Calculated properties

NpCl5 (space group I4/m) | r²SCAN+rVV10 shifted to the HSE06 gap | direct-transition absorption onset at α = 1 × 10⁴ cm⁻¹: 2.88 eV | theoretical absorption onset energy minus bandgap: 0.03 eV | direct-transition absorption onset at α = 10 × 10⁴ cm⁻¹: 3.58 eV | α_dir(589 nm): 0.00 per μm | ideal PCE at 0.5 μm absorber thickness (direct transitions only): 3.2 %
KCuCdS2 (space group P2/c) | r²SCAN+rVV10 shifted to the HSE06 gap | direct-transition absorption onset at α = 1 × 10⁴ cm⁻¹: 3.97 eV | theoretical absorption onset energy minus bandgap: 0.77 eV | direct-transition absorption onset at α = 10 × 10⁴ cm⁻¹: 4.24 eV | α_dir(589 nm): 0.00 per μm | ideal PCE at 0.5 μm absorber thickness (direct transitions only): 0.1 %
NiTiO3 (space group P1) | r²SCAN+U shifted to the HSE06 gap | direct-transition absorption onset at α = 1 × 10⁴ cm⁻¹: 3.36 eV | theoretical absorption onset energy minus bandgap: 0.56 eV | direct-transition absorption onset at α = 10 × 10⁴ cm⁻¹: 4.37 eV | α_dir(589 nm): 0.00 per μm | ideal PCE at 0.5 μm absorber thickness (direct transitions only): 2.0 %
C10H16Cl2Si2 (space group P21/c) | r²SCAN+rVV10 shifted to the HSE06 gap | direct-transition absorption onset at α = 1 × 10⁴ cm⁻¹: 5.31 eV | theoretical absorption onset energy minus bandgap: 0.01 eV | direct-transition absorption onset at α = 10 × 10⁴ cm⁻¹: 5.36 eV | α_dir(589 nm): 0.00 per μm | ideal PCE at 0.5 μm absorber thickness (direct transitions only): 0.0 %
MgFeSnF6 (space group C2) | r²SCAN+U shifted to the HSE06 gap | direct-transition absorption onset at α = 1 × 10⁴ cm⁻¹: 5.03 eV | theoretical absorption onset energy minus bandgap: 1.29 eV | direct-transition absorption onset at α = 10 × 10⁴ cm⁻¹: 5.20 eV | α_dir(589 nm): 0.00 per μm | ideal PCE at 0.5 μm absorber thickness (direct transitions only): 0.0 %
Bi2(SeO4)(TeO3)2 (space group C2/c) | r²SCAN shifted to the HSE06 gap with spin–orbit coupling | direct-transition absorption onset at α = 1 × 10⁴ cm⁻¹: 4.68 eV | theoretical absorption onset energy minus bandgap: 0.15 eV | direct-transition absorption onset at α = 10 × 10⁴ cm⁻¹: 4.76 eV | α_dir(589 nm): 0.00 per μm | ideal PCE at 0.5 μm absorber thickness (direct transitions only): 0.0 %
Cs2PaI4Br2 (space group C2/m) | r²SCAN+rVV10 shifted to the HSE06 gap | direct-transition absorption onset at α = 1 × 10⁴ cm⁻¹: 4.28 eV | theoretical absorption onset energy minus bandgap: 1.01 eV | direct-transition absorption onset at α = 10 × 10⁴ cm⁻¹: 5.39 eV | α_dir(589 nm): 0.00 per μm | ideal PCE at 0.5 μm absorber thickness (direct transitions only): 0.0 %
Na3Al(SO4)3 (space group R-3) | r²SCAN shifted to the HSE06 gap | direct-transition absorption onset at α = 1 × 10⁴ cm⁻¹: 8.88 eV | theoretical absorption onset energy minus bandgap: 1.18 eV | direct-transition absorption onset at α = 10 × 10⁴ cm⁻¹: 9.75 eV | α_dir(589 nm): 0.00 per μm | ideal PCE at 0.5 μm absorber thickness (direct transitions only): 0.0 %
SrAgAlF6 (space group P-31c) | r²SCAN shifted to the HSE06 gap | direct-transition absorption onset at α = 1 × 10⁴ cm⁻¹: 5.91 eV | theoretical absorption onset energy minus bandgap: 0.83 eV | direct-transition absorption onset at α = 10 × 10⁴ cm⁻¹: 8.22 eV | α_dir(589 nm): 0.00 per μm | ideal PCE at 0.5 μm absorber thickness (direct transitions only): 0.0 %
Cd(SO2)2(AsF6)2 (space group Fdd2) | r²SCAN shifted to the HSE06 gap | direct-transition absorption onset at α = 1 × 10⁴ cm⁻¹: 5.11 eV | theoretical absorption onset energy minus bandgap: 0.04 eV | direct-transition absorption onset at α = 10 × 10⁴ cm⁻¹: 6.34 eV | α_dir(589 nm): 0.00 per μm | ideal PCE at 0.5 μm absorber thickness (direct transitions only): 0.0 %
C10H12O2 (space group P-1) | r²SCAN+rVV10 shifted to the HSE06 gap | direct-transition absorption onset at α = 1 × 10⁴ cm⁻¹: 6.65 eV | theoretical absorption onset energy minus bandgap: 0.26 eV | direct-transition absorption onset at α = 10 × 10⁴ cm⁻¹: 6.86 eV | α_dir(589 nm): 0.00 per μm | ideal PCE at 0.5 μm absorber thickness (direct transitions only): 0.0 %
Sr2P2TeO9 (space group P-1) | r²SCAN shifted to the HSE06 gap | direct-transition absorption onset at α = 1 × 10⁴ cm⁻¹: 5.28 eV | theoretical absorption onset energy minus bandgap: 0.19 eV | direct-transition absorption onset at α = 10 × 10⁴ cm⁻¹: 6.05 eV | α_dir(589 nm): 0.00 per μm | ideal PCE at 0.5 μm absorber thickness (direct transitions only): 0.0 %
MgVCl4 (space group P2/m) | r²SCAN+U+rVV10 shifted to the HSE06 gap | direct-transition absorption onset at α = 1 × 10⁴ cm⁻¹: 4.75 eV | theoretical absorption onset energy minus bandgap: 0.15 eV | direct-transition absorption onset at α = 10 × 10⁴ cm⁻¹: 5.75 eV | α_dir(589 nm): 0.00 per μm | ideal PCE at 0.5 μm absorber thickness (direct transitions only): 0.0 %
K3Cm(AsO4)2 (space group P21/m) | r²SCAN shifted to the HSE06 gap | direct-transition absorption onset at α = 1 × 10⁴ cm⁻¹: 5.98 eV | theoretical absorption onset energy minus bandgap: 0.38 eV | direct-transition absorption onset at α = 10 × 10⁴ cm⁻¹: 6.94 eV | α_dir(589 nm): 0.00 per μm | ideal PCE at 0.5 μm absorber thickness (direct transitions only): 0.0 %
MgHgNiF6 (space group P-31c) | r²SCAN+U shifted to the HSE06 gap | direct-transition absorption onset at α = 1 × 10⁴ cm⁻¹: 4.71 eV | theoretical absorption onset energy minus bandgap: 0.74 eV | direct-transition absorption onset at α = 10 × 10⁴ cm⁻¹: 5.30 eV | α_dir(589 nm): 0.00 per μm | ideal PCE at 0.5 μm absorber thickness (direct transitions only): 0.0 %
CuC8H16S4Br (space group I4) | r²SCAN+rVV10 shifted to the HSE06 gap | direct-transition absorption onset at α = 1 × 10⁴ cm⁻¹: 4.04 eV | theoretical absorption onset energy minus bandgap: 0.15 eV | direct-transition absorption onset at α = 10 × 10⁴ cm⁻¹: 5.34 eV | α_dir(589 nm): 0.00 per μm | ideal PCE at 0.5 μm absorber thickness (direct transitions only): 0.0 %
KLi2AsO4 (space group I-42m) | r²SCAN shifted to the HSE06 gap | direct-transition absorption onset at α = 1 × 10⁴ cm⁻¹: 6.49 eV | theoretical absorption onset energy minus bandgap: 0.27 eV | direct-transition absorption onset at α = 10 × 10⁴ cm⁻¹: 7.05 eV | α_dir(589 nm): 0.00 per μm | ideal PCE at 0.5 μm absorber thickness (direct transitions only): 0.0 %
Ho(NO3)3 (space group P21/c) | r²SCAN+rVV10 shifted to the HSE06 gap (remark: 4f levels left out) | direct-transition absorption onset at α = 1 × 10⁴ cm⁻¹: 5.53 eV | theoretical absorption onset energy minus bandgap: 0.17 eV | direct-transition absorption onset at α = 10 × 10⁴ cm⁻¹: 6.16 eV | α_dir(589 nm): 0.00 per μm | ideal PCE at 0.5 μm absorber thickness (direct transitions only): 0.0 %
KMg2MoF8 (space group C2/m) | r²SCAN+U shifted to the HSE06 gap | direct-transition absorption onset at α = 1 × 10⁴ cm⁻¹: 7.71 eV | theoretical absorption onset energy minus bandgap: 3.30 eV | direct-transition absorption onset at α = 10 × 10⁴ cm⁻¹: 8.23 eV | α_dir(589 nm): 0.00 per μm | ideal PCE at 0.5 μm absorber thickness (direct transitions only): 0.0 %
CuMg2(AsO4)2 (space group P-1) | r²SCAN shifted to the HSE06 gap | direct-transition absorption onset at α = 1 × 10⁴ cm⁻¹: 4.30 eV | theoretical absorption onset energy minus bandgap: 0.01 eV | direct-transition absorption onset at α = 10 × 10⁴ cm⁻¹: 5.41 eV | α_dir(589 nm): 0.00 per μm | ideal PCE at 0.5 μm absorber thickness (direct transitions only): 0.0 %
Pu2Ti2O7 (space group C2/m) | r²SCAN shifted to the HSE06 gap | direct-transition absorption onset at α = 1 × 10⁴ cm⁻¹: 3.15 eV | theoretical absorption onset energy minus bandgap: 0.11 eV | direct-transition absorption onset at α = 10 × 10⁴ cm⁻¹: 3.45 eV | α_dir(589 nm): 0.00 per μm | ideal PCE at 0.5 μm absorber thickness (direct transitions only): 3.2 %
Th2H2TeS2 (space group R-3m) | r²SCAN shifted to the HSE06 gap with spin–orbit coupling | direct-transition absorption onset at α = 1 × 10⁴ cm⁻¹: 3.16 eV | theoretical absorption onset energy minus bandgap: 0.00 eV | direct-transition absorption onset at α = 10 × 10⁴ cm⁻¹: 3.48 eV | α_dir(589 nm): 0.00 per μm | ideal PCE at 0.5 μm absorber thickness (direct transitions only): 3.0 %
Li2GeV2SiO10 (space group Pm) | r²SCAN shifted to the HSE06 gap | direct-transition absorption onset at α = 1 × 10⁴ cm⁻¹: 3.99 eV | theoretical absorption onset energy minus bandgap: 0.32 eV | direct-transition absorption onset at α = 10 × 10⁴ cm⁻¹: 4.09 eV | α_dir(589 nm): 0.00 per μm | ideal PCE at 0.5 μm absorber thickness (direct transitions only): 0.0 %
NpOAt (space group P4/nmm) | r²SCAN+rVV10 shifted to the HSE06 gap | direct-transition absorption onset at α = 1 × 10⁴ cm⁻¹: 2.81 eV | theoretical absorption onset energy minus bandgap: 0.11 eV | direct-transition absorption onset at α = 10 × 10⁴ cm⁻¹: 2.85 eV | α_dir(589 nm): 0.00 per μm | ideal PCE at 0.5 μm absorber thickness (direct transitions only): 6.7 %